Q: What does PBEsol+DMFT at 600 K with a fixed double counting, paramagnetic give for orthorhombic Y3NiSn2 (No. 62)?
A: The DMFT bandgap Eg in the PM phase is 0.0 eV, the DMFT mass enhancement is 1.04, the γ_DMFT per f.u. is 9.5 mJ/(mol K²), the largest single-axis instantaneous local moment from dynamical mean-field theory is 1.00 μ_B and the largest long-lived local moment along one axis in paramagnetic DMFT is 0.06 μ_B.

Task: estimate the r2SCAN shifted to the HSE06 gap result for tetragonal Li2AcBS4 (No. 121).
Answer: long-wavelength limit of the optical refractive index n∞ 2.28, ion-clamped dielectric constant 5.20, n at 589 nm 2.37, long-wavelength Δn 0.027, birefringence at a wavelength of 589 nm 0.028 and Abbe number (νd) 20

Task: estimate the r²SCAN result for Ca3SnSi2O9 (P21/c) (remark: without LO-TO splitting).
Answer: highest-frequency Γ mode without LO–TO splitting 1050 cm^-1

Task: estimate the r2SCAN+rVV10 result for non-crystalline (SiO2)0.667(B2O3)0.3(Li2O)0.033 (remark: a learned potential made the glass; the cells have voids).
Answer: mass density 2.12 g cm⁻³